* orthorhombic K2ZrH6 [Ama2, #40]: r2SCAN energy above hull 9 meV/atom, cohesive energy 2.80 eV/atom, density 2.46 g/cm³
* hexagonal ordered BaAgSb0.5P0.5 [P-6m2, #187], p-type conduction: r²SCAN + spin-orbit coupling (remark: The undoped crystal's own electrons and holes change the coefficient by 10 μV/K or more up to 10¹⁸ per cm³ at 300 K, up to 10¹⁹ at 600 K and up to 10²⁰ at 900 K, and the second set's often at heavier doping and lower temperature too. Those values hang on the gap, and on giving electrons and holes the same relaxation time. r2SCAN usually makes a gap too narrow. HSE06 gives these bands a gap of 0.38 eV) Seebeck coefficient at 900 K (doping 1e+18 per cm³) 12 μV/K, Seebeck coefficient at 900 K (doping 1e+19 per cm³) 43 μV/K, Seebeck coefficient at 900 K (doping 1e+20 per cm³) 131 μV/K
* Hf5Ge2Si3O20 [I-4], interstitial Ni: r²SCAN, against HSE06's band edges defect's donor level, below the conduction-band bottom 2.94 eV, defect's deepest level, from the nearer band edge 3.31 eV, defect's acceptor level, above the valence-band top 5.14 eV
* tetragonal ordered Sr0.5Ca0.5MoO4 [I-4, #82], (1,1) superlattice: r²SCAN+rVV10 hole mass (harmonic mean over directions) 2.322 m_e
* tetragonal Os4AlSi3 [P4/mmm, #123]: PBEsol formation energy -0.43 eV per atom
* Pm-3m HfIr3(100) on I-4 Hg2GeSe4(001): r²SCAN+rVV10 (remark: this method failed a lab check: work of separation) work of separation 3.03 J/m²
* trigonal Ba3In2PaO9 [P-3m1, #164]: r2SCAN mean Bader charge (Ba) 1.60 e, mean Bader charge (In) 1.97 e, mean Bader charge (Pa) 2.89 e, mean Bader charge (O) -1.29 e
* cubic Ba2EuReO6 [Fm-3m, #225], (110)-oriented surface, outermost layer 2 O, subsurface Ba2EuReO2: r2SCAN tensile surface stress averaged over directions 0.3 N/m
* triclinic AgMn2Cl8 [P-1, #2]: r²SCAN+U+rVV10 energy above hull 45 meV/atom, density 3.20 g/cm³
* orthorhombic Nb12In3Sb [Pmmm, #47]: r2SCAN electrons per atom (filled shells, Nb 4d) 4.3, band centre from the Fermi level (filled shells, Nb 4d) -1.74 eV, electrons per atom (filled shells, In 5s) 1.0, band centre from the Fermi level (filled shells, In 5s) -6.48 eV, electrons per atom (filled shells, In 5p) 2.3, band centre from the Fermi level (filled shells, In 5p) -2.52 eV
* P63mc PbI2(0001) [4H polytype] on P63/mmc WSe2(0001): r²SCAN+rVV10 with HSE06 band edges valence offset (film less substrate) -1.35 eV, conduction offset (film less substrate) -0.563 eV
* C, migration of the antimony interstitial, diamond-cubic, singly positive, unpaired electrons: 2: RPA+ on r²SCAN's orbitals (remark: The final single points moved r2SCAN's barrier by +0.16 eV, so it depends on the k-points, or on which electronic state a run finds; If the spin changes on the way, to 0 unpaired electrons, the barrier in r2SCAN could be as low as 5.20 eV; If the spin changes on the way, to 0 unpaired electrons, the barrier in HSE06 could be as low as 5.27 eV; r2SCAN's own value at that k-point differs by 0.73 eV from that with the cell's usual sampling, so the defect's levels disperse or its state differs; The program warned of lost_moment) migration barrier (in all three dimensions) 6.62 eV
* amorphous Si0.7Ta0.3O1.84N0.2 on GaN: r²SCAN with hybrid band edges (remark: a learned potential made the glass) hole barrier 1.07 eV
* hexagonal SrCa4InAl5 [P-6m2, #187]: r2SCAN interband ε2 (0.5 eV) 63, interband ε2 (0.75 eV) 43, interband ε2 (1 eV) 33, interband ε2 (1.25 eV) 26, interband ε2 (1.5 eV) 20, interband ε2 (2 eV) 18
* trigonal ordered Ba0.5Sr0.5AuIn [P-3m1, #164]: r2SCAN elastic constant (C11) 81.6 GPa, elastic constant (C12) 53.4 GPa, elastic constant (C13) 34.9 GPa, elastic constant (C33) 34.1 GPa, elastic constant (C44) 14.9 GPa, elastic constant (C14) 1.4 GPa
* monoclinic Ca2HfTaSb4 [P2/m, #10]: PBEsol lowest optical phonon at the zone centre (negative if imaginary) 34.17 cm⁻¹
* RbHg4In2Ga3Se6S6 [P1]: r2SCAN calculated band gap 1.40 eV
* SrAu2SnSe4 [I222]: r²SCAN+rVV10 and r²SCAN elastic constant (C44) 3.9 GPa, elastic constant (C55) 16.2 GPa, elastic constant (C66) 7.5 GPa
* Nd2HfS5 [Pnma], at 600 K: r2SCAN lattice thermal conductivity 1.6 W/(m K), isotopically pure lattice thermal conductivity 1.6 W/(m K), lattice thermal conductivity in 100 nm grains 1.3 W/(m K), lattice thermal diffusivity 0.84 mm²/s, isochoric heat capacity 1.89 MJ/(m³ K), heat capacity weighted anharmonic linewidth percent of frequency 4.0
* triclinic C17H15BrO3S [P-1, #2]: r²SCAN+rVV10 electrons per atom (filled shells, C 2p) 2.8, band centre from the valence band top (filled shells, C 2p) -4.77 eV, electrons per atom (filled shells, H 1s) 0.7, band centre from the valence band top (filled shells, H 1s) -5.27 eV, electrons per atom (filled shells, O 2p) 4.6, band centre from the valence band top (filled shells, O 2p) -4.14 eV
* hexagonal Mg15Mn [P-6m2, #187]: r²SCAN + spin-orbit coupling magnetic anisotropy energy -0.034 meV per magnetic atom, spin magnetisation 0.14 T
* rhombohedral BeMn3Se4 [R3m, #160]: r²SCAN+rVV10 (remark: not the ground state) formation energy -0.82 eV per atom
* La8Ge5Sb [I-4]: r2SCAN states at Fermi level with spin-orbit coupling 0.72 per eV per atom
* film of ruthenium (0001) on yttrium orthoaluminate (100) (orthorhombic perovskite structure): r²SCAN+rVV10 spacing 2.07 Å
* tetragonal NiCuBi [P4/nmm, #129]: r2SCAN plasma frequency 5.06 eV, rms Fermi velocity 5.32 ×10⁵ m/s, resistivity times mean free path 10.8 ×10⁻¹⁶ Ω m², lowest plasma frequency 5.00 eV, highest plasma frequency 5.20 eV, resistivity times mean free path along best axis 10.5 ×10⁻¹⁶ Ω m²
* hexagonal YPt5 [P6/mmm, #191]: r2SCAN elastic constant (C11) 309 GPa, elastic constant (C12) 157 GPa, elastic constant (C13) 137 GPa, elastic constant (C33) 385 GPa, elastic constant (C44) 72.2 GPa
* BaB2H6 [R3m]: HSE06 calculated band gap 4.80 eV
* monoclinic Ti3Nb3Ge4 [C2, #5], point defect Sb_Ge (site 2 of 3), 1 of 12 replaced: HSE06 density of states within about 0.4 eV of the Fermi level 0.306 states/eV per atom
* LiAgTe [F-43m]: HSEsol calculated band gap 1.58 eV
* amorphous Al0.8Y0.2O1.29N0.14 on AlGaAs2: r²SCAN with hybrid band edges (remark: a learned potential made the glass; this method failed its lab check) electron barrier 1.292 eV, hole barrier 3.066 eV
* trigonal Na2GeTeO6 [P-31c, #163], CB electrons: HSE06 + spin-orbit coupling Seebeck coefficient at 300 K (doping 1e+18 per cm³) -395 μV/K, Seebeck coefficient at 300 K (doping 1e+19 per cm³) -205 μV/K, Seebeck coefficient at 300 K (doping 1e+20 per cm³) -66 μV/K
* tetragonal La2Pd2Pb [P4/mbm, #127]: r2SCAN elastic constant (C11) 110 GPa, elastic constant (C12) 56.0 GPa, elastic constant (C13) 61.2 GPa, elastic constant (C33) 108 GPa, elastic constant (C44) 31.3 GPa, elastic constant (C66) 31.9 GPa